Simulation summary

formula  symmetry  theory  computed VBM–CBM gap [eV]
rhombohedral SrHgO2  #166  r2SCAN meta-GGA  2.69